Q: What does DFT (r2SCAN) give for Y2ScInS6 (space group R3, #146)?
A: The largest shear thickness coupling k2 is 1.1 %, the largest clamped film e31f is 0.22 C/m² and the largest harvesting figure is 0.3 GPa.

Task: estimate the DFT (r2SCAN) result for Ru2SbAs3 (space group Pm).
Answer: largest shear thickness coupling k2 0.1 %, largest clamped film e31f 0.15 C/m² and largest harvesting figure 0.08 GPa

Task: estimate the r2SCAN+U and HSE06 result for NiIn2SnO6 (space group R3, #146).
Answer: largest shear thickness coupling k2 1.4 %, largest clamped film e31f 0.39 C/m² and largest harvesting figure 1.6 GPa

Q: What does DFT (r2SCAN) give for BaCu2F8 (space group C2)?
A: The largest shear thickness coupling k2 is 3.9 %, the largest clamped film e31f is 0.27 C/m² and the largest harvesting figure is 1.1 GPa.